Computed values

According to HSE06 hybrid DFT, Rb₂MgSnO₄ in P2/m has a computed band-gap energy of 4.03 eV.

At the HSE06 hybrid DFT level, Tl2PtI6 in Fm-3m shows a computed band-gap energy of 0.97 eV.

At the HSE06@PBE level, β-SrCN2 in R-3m (+0.8% biaxial strain in the (0001) plane) shows a computed band-gap energy of 4.33 eV.

At the r²SCAN+rVV10 level, Sr₂HgN in P3̄m1 shows a computed band-gap energy of 0.00 eV.